We ran DFT-r2SCAN on a neutral missing Si atom (site 2 of 5) in ordered SnSi₂.₅Ge₁.₅C₂ (P1, no. 1) (28-atom simulation cell) and found that its largest shift of a host atom is 1.748 Å.